Simulation summary

Ba4TeSe3 (No. 47) by r2SCAN+rVV10 -> F_vib including zero-point energy at 50 K 16 meV/atom, F_vib including zero-point energy at 100 K 8 meV/atom, F_vib including zero-point energy at 200 K -23 meV/atom, F_vib including zero-point energy at 298 K -66 meV/atom, F_vib including zero-point energy at 600 K -242 meV/atom, F_vib including zero-point energy at 1000 K -535 meV/atom
Y6MoO12 (R-3) by r2SCAN -> F_vib including zero-point energy at 50 K 62 meV/atom, F_vib including zero-point energy at 100 K 61 meV/atom, F_vib including zero-point energy at 200 K 52 meV/atom, F_vib including zero-point energy at 298 K 35 meV/atom, F_vib including zero-point energy at 600 K -54 meV/atom, F_vib including zero-point energy at 1000 K -227 meV/atom
Cu2FeAsO6 (No. 1) by r2SCAN+U -> F_vib including zero-point energy at 50 K 67 meV/atom, F_vib including zero-point energy at 100 K 66 meV/atom, F_vib including zero-point energy at 200 K 58 meV/atom, F_vib including zero-point energy at 298 K 43 meV/atom, F_vib including zero-point energy at 600 K -38 meV/atom, F_vib including zero-point energy at 1000 K -202 meV/atom
BaSrSiS4 (No. 11) by r2SCAN+rVV10 -> F_vib including zero-point energy at 50 K 39 meV/atom, F_vib including zero-point energy at 100 K 35 meV/atom, F_vib including zero-point energy at 200 K 16 meV/atom, F_vib including zero-point energy at 298 K -12 meV/atom, F_vib including zero-point energy at 600 K -141 meV/atom, F_vib including zero-point energy at 1000 K -369 meV/atom
monoclinic aluminium niobate by r2SCAN -> F_vib including zero-point energy at 50 K 81 meV/atom, F_vib including zero-point energy at 100 K 80 meV/atom, F_vib including zero-point energy at 200 K 74 meV/atom, F_vib including zero-point energy at 298 K 62 meV/atom, F_vib including zero-point energy at 600 K -8 meV/atom, F_vib including zero-point energy at 1000 K -154 meV/atom
tungsten telluride (No. 160) by r2SCAN+rVV10 -> F_vib including zero-point energy at 50 K 26 meV/atom, F_vib including zero-point energy at 100 K 21 meV/atom, F_vib including zero-point energy at 200 K -1 meV/atom, F_vib including zero-point energy at 298 K -34 meV/atom, F_vib including zero-point energy at 600 K -180 meV/atom, F_vib including zero-point energy at 1000 K -433 meV/atom
RbSF5 (Pnma) by r2SCAN -> F_vib including zero-point energy at 50 K 51 meV/atom, F_vib including zero-point energy at 100 K 47 meV/atom, F_vib including zero-point energy at 200 K 29 meV/atom, F_vib including zero-point energy at 298 K 2 meV/atom, F_vib including zero-point energy at 600 K -118 meV/atom, F_vib including zero-point energy at 1000 K -333 meV/atom
Sr6Sb2AsP (P21/c) by r2SCAN+rVV10 -> F_vib including zero-point energy at 50 K 20 meV/atom, F_vib including zero-point energy at 100 K 12 meV/atom, F_vib including zero-point energy at 200 K -16 meV/atom, F_vib including zero-point energy at 298 K -56 meV/atom, F_vib including zero-point energy at 600 K -223 meV/atom, F_vib including zero-point energy at 1000 K -505 meV/atom
YHfSbO6 (P-31c) by r2SCAN -> F_vib including zero-point energy at 50 K 67 meV/atom, F_vib including zero-point energy at 100 K 66 meV/atom, F_vib including zero-point energy at 200 K 57 meV/atom, F_vib including zero-point energy at 298 K 41 meV/atom, F_vib including zero-point energy at 600 K -45 meV/atom, F_vib including zero-point energy at 1000 K -213 meV/atom
Mg3Ti2O7 (No. 36) by r2SCAN -> F_vib including zero-point energy at 50 K 72 meV/atom, F_vib including zero-point energy at 100 K 71 meV/atom, F_vib including zero-point energy at 200 K 64 meV/atom, F_vib including zero-point energy at 298 K 51 meV/atom, F_vib including zero-point energy at 600 K -24 meV/atom, F_vib including zero-point energy at 1000 K -179 meV/atom
potassium trichlorocuprate(I) (No. 62) by r2SCAN+rVV10 -> F_vib including zero-point energy at 50 K 24 meV/atom, F_vib including zero-point energy at 100 K 18 meV/atom, F_vib including zero-point energy at 200 K -6 meV/atom, F_vib including zero-point energy at 298 K -41 meV/atom, F_vib including zero-point energy at 600 K -193 meV/atom, F_vib including zero-point energy at 1000 K -454 meV/atom
Ba2Sr2P2O (No. 139) by r2SCAN+rVV10 -> F_vib including zero-point energy at 50 K 27 meV/atom, F_vib including zero-point energy at 100 K 22 meV/atom, F_vib including zero-point energy at 200 K -2 meV/atom, F_vib including zero-point energy at 298 K -37 meV/atom, F_vib including zero-point energy at 600 K -186 meV/atom, F_vib including zero-point energy at 1000 K -443 meV/atom
lithium orthotitanate (No. 63) by r2SCAN -> F_vib including zero-point energy at 50 K 78 meV/atom, F_vib including zero-point energy at 100 K 78 meV/atom, F_vib including zero-point energy at 200 K 73 meV/atom, F_vib including zero-point energy at 298 K 61 meV/atom, F_vib including zero-point energy at 600 K -7 meV/atom, F_vib including zero-point energy at 1000 K -153 meV/atom
α-silver antimony disulfide (No. 15) by r2SCAN -> F_vib including zero-point energy at 50 K 28 meV/atom, F_vib including zero-point energy at 100 K 21 meV/atom, F_vib including zero-point energy at 200 K -4 meV/atom, F_vib including zero-point energy at 298 K -40 meV/atom, F_vib including zero-point energy at 600 K -193 meV/atom, F_vib including zero-point energy at 1000 K -455 meV/atom
Mn3As (No. 63) by r2SCAN -> F_vib including zero-point energy at 50 K 30 meV/atom, F_vib including zero-point energy at 100 K 26 meV/atom, F_vib including zero-point energy at 298 K -22 meV/atom, F_vib including zero-point energy at 600 K -156 meV/atom, F_vib including zero-point energy at 1000 K -394 meV/atom
thallium pyrovanadate (No. 164) by r2SCAN -> F_vib including zero-point energy at 50 K 51 meV/atom, F_vib including zero-point energy at 100 K 44 meV/atom, F_vib including zero-point energy at 200 K 22 meV/atom, F_vib including zero-point energy at 298 K -10 meV/atom, F_vib including zero-point energy at 600 K -144 meV/atom, F_vib including zero-point energy at 1000 K -379 meV/atom
Sr2La2O5 (Cmce) by r2SCAN -> F_vib including zero-point energy at 50 K 43 meV/atom, F_vib including zero-point energy at 100 K 40 meV/atom, F_vib including zero-point energy at 200 K 26 meV/atom, F_vib including zero-point energy at 298 K 2 meV/atom, F_vib including zero-point energy at 600 K -113 meV/atom, F_vib including zero-point energy at 1000 K -324 meV/atom
copper iron diselenide (No. 111) by r2SCAN -> F_vib including zero-point energy at 50 K 28 meV/atom, F_vib including zero-point energy at 100 K 23 meV/atom, F_vib including zero-point energy at 200 K 1 meV/atom, F_vib including zero-point energy at 298 K -31 meV/atom, F_vib including zero-point energy at 600 K -175 meV/atom, F_vib including zero-point energy at 1000 K -425 meV/atom
BaY2S4 (Cmcm) by r2SCAN+rVV10 -> F_vib including zero-point energy at 50 K 33 meV/atom, F_vib including zero-point energy at 100 K 30 meV/atom, F_vib including zero-point energy at 200 K 12 meV/atom, F_vib including zero-point energy at 298 K -17 meV/atom, F_vib including zero-point energy at 600 K -146 meV/atom, F_vib including zero-point energy at 1000 K -377 meV/atom
zavaritskite (bismuth oxide fluoride) (No. 129) by r2SCAN -> F_vib including zero-point energy at 50 K 38 meV/atom, F_vib including zero-point energy at 100 K 35 meV/atom, F_vib including zero-point energy at 200 K 17 meV/atom, F_vib including zero-point energy at 298 K -11 meV/atom, F_vib including zero-point energy at 600 K -137 meV/atom, F_vib including zero-point energy at 1000 K -363 meV/atom
o-triiron boride by r2SCAN -> F_vib including zero-point energy at 50 K 55 meV/atom, F_vib including zero-point energy at 100 K 54 meV/atom, F_vib including zero-point energy at 200 K 45 meV/atom, F_vib including zero-point energy at 298 K 27 meV/atom, F_vib including zero-point energy at 600 K -66 meV/atom, F_vib including zero-point energy at 1000 K -247 meV/atom
In2RhS4 (Imma) by r2SCAN -> F_vib including zero-point energy at 50 K 37 meV/atom, F_vib including zero-point energy at 100 K 33 meV/atom, F_vib including zero-point energy at 200 K 16 meV/atom, F_vib including zero-point energy at 298 K -11 meV/atom, F_vib including zero-point energy at 600 K -136 meV/atom, F_vib including zero-point energy at 1000 K -361 meV/atom
YNiB4 (No. 139) by r2SCAN -> F_vib including zero-point energy at 50 K 90 meV/atom, F_vib including zero-point energy at 100 K 89 meV/atom, F_vib including zero-point energy at 200 K 84 meV/atom, F_vib including zero-point energy at 298 K 72 meV/atom, F_vib including zero-point energy at 600 K 5 meV/atom, F_vib including zero-point energy at 1000 K -135 meV/atom
Sr4P2O (No. 64) by r2SCAN+rVV10 -> F_vib including zero-point energy at 50 K 30 meV/atom, F_vib including zero-point energy at 100 K 25 meV/atom, F_vib including zero-point energy at 200 K 3 meV/atom, F_vib including zero-point energy at 298 K -30 meV/atom, F_vib including zero-point energy at 600 K -172 meV/atom, F_vib including zero-point energy at 1000 K -421 meV/atom